{"compound": "TlAgSeS", "space_group": "I212121", "method": "r²SCAN+rVV10", "shortest Ag–S bond length [Å]": 2.50, "shortest Tl–S bond length [Å]": 2.58, "shortest Ag–Se bond length [Å]": 2.66}
{"compound": "Tl₂TiW₃O₁₂", "space_group": "R3̄m", "method": "r2SCAN", "shortest W–O bond length [Å]": 1.87, "shortest Ti–O bond length [Å]": 1.94, "shortest Tl–O bond length [Å]": 2.98}
{"compound": "Cs₂CuHgBr₆", "space_group": "I4/mmm", "method": "r²SCAN+rVV10", "shortest Cu–Br bond length [Å]": 2.43, "shortest Hg–Br bond length [Å]": 2.51, "shortest Cs–Br bond length [Å]": 3.86}
{"compound": "Mn₅Pd₆Ge", "space_group": "C2/m", "method": "r2SCAN", "shortest Pd–Ge bond length [Å]": 2.66, "shortest Mn–Pd bond length [Å]": 2.68}
{"compound": "La₂NiAg", "space_group": "P4/mmm", "method": "r2SCAN", "shortest La–Ni bond length [Å]": 3.06, "shortest La–Ag bond length [Å]": 3.31}
{"compound": "Na₃GdI₆", "space_group": "C2", "method": "r²SCAN+rVV10", "shortest Gd–I bond length [Å]": 3.06, "shortest Na–I bond length [Å]": 3.15}